chalcopyrite silver gallium sulfide (I-42d, No. 122), S self-interstitial, in the growth that favours it most / r²SCAN with HSE06 band edges / formation energy in the +2 charge state with the Fermi level at the valence band maximum 1.38 eV / formation energy in the +1 charge state with the Fermi level at the valence band maximum 1.08 eV / formation energy in the 0 charge state with the Fermi level at the valence band maximum 1.57 eV / formation energy in the -1 charge state with the Fermi level at the valence band maximum 4.28 eV / formation energy in the -2 charge state with the Fermi level at the valence band maximum 6.25 eV